r2SCAN predicts that Mg₅Pt₄Rh in P4/mmm, no. 123 has a ρλ product along the least favorable axis of 21.9 ×10⁻¹⁶ Ω m². r2SCAN gives Ni2ZnGa4 in R-3m a ρλ product along the least favorable axis of 19.2 ×10⁻¹⁶ Ω m².